DFT results

Ag₃TiF₇ (space group #160) was studied in r2SCAN meta-GGA, where its powder SHG coefficient equals 1.50 pm/V, its maximum second-order NLO coefficient d for co-polarized fundamental and SH waves equals 2.68 pm/V and its Miller's delta equals 0.102 pm/V. brownmillerite Sr2In2O5 (space group Ima2) was studied in r2SCAN meta-GGA, where its powder SHG coefficient equals 1.51 pm/V, its maximum second-order NLO coefficient d for co-polarized fundamental and SH waves equals 2.52 pm/V and its Miller's delta equals 0.065 pm/V. CaBi4S7 (space group Cm) was studied in r2SCAN meta-GGA, where its powder SHG coefficient equals 46.8 pm/V, its maximum second-order NLO coefficient d for co-polarized fundamental and SH waves equals 76.3 pm/V and its Miller's delta equals 0.062 pm/V. SrSnTa2O7 (space group I-4m2) was studied in r2SCAN meta-GGA, where its powder SHG coefficient equals 2.32 pm/V, its maximum second-order NLO coefficient d for co-polarized fundamental and SH waves equals 3.17 pm/V and its Miller's delta equals 0.035 pm/V. Within r2SCAN meta-GGA, Se₂O₂F₂ (space group #5) is found to have a powder SHG coefficient of 16.0 pm/V, a maximum second-order NLO coefficient d for co-polarized fundamental and SH waves of 28.2 pm/V and a Miller's delta of 0.561 pm/V. Within r2SCAN meta-GGA, LaAg₅F₈ (space group #119) is found to have a powder SHG coefficient of 1.13 pm/V, a maximum second-order NLO coefficient d for co-polarized fundamental and SH waves of 1.54 pm/V and a Miller's delta of 0.093 pm/V. Within r2SCAN meta-GGA, ZnGa4As4S (space group R3m) is found to have a powder SHG coefficient of 66.5 pm/V, a maximum second-order NLO coefficient d for co-polarized fundamental and SH waves of 91.0 pm/V and a Miller's delta of 0.089 pm/V. SrCaLaSbO₆ (space group #7) was studied in r2SCAN meta-GGA, where its powder SHG coefficient equals 1.87 pm/V, its maximum second-order NLO coefficient d for co-polarized fundamental and SH waves equals 2.61 pm/V and its Miller's delta equals 0.084 pm/V. Within r2SCAN meta-GGA, ditellurium pentoxide (Te₂O₅) (space group #4) is found to have a powder SHG coefficient of 15.2 pm/V, a maximum second-order NLO coefficient d for co-polarized fundamental and SH waves of 26.8 pm/V and a Miller's delta of 0.433 pm/V. ZrTa(PO4)3 (space group R3c) was studied in r2SCAN meta-GGA, where its powder SHG coefficient equals 0.57 pm/V, its maximum second-order NLO coefficient d for co-polarized fundamental and SH waves equals 1.04 pm/V and its Miller's delta equals 0.074 pm/V. Within r2SCAN meta-GGA, Cs3B6H12S4Br (space group P63mc) is found to have a powder SHG coefficient of 0.21 pm/V, a maximum second-order NLO coefficient d for co-polarized fundamental and SH waves of 0.49 pm/V and a Miller's delta of 0.029 pm/V. Within r2SCAN meta-GGA, chalcopyrite GaAlN₂ is found to have a powder SHG coefficient of 1.98 pm/V, a maximum second-order NLO coefficient d for co-polarized fundamental and SH waves of 2.71 pm/V and a Miller's delta of 0.036 pm/V.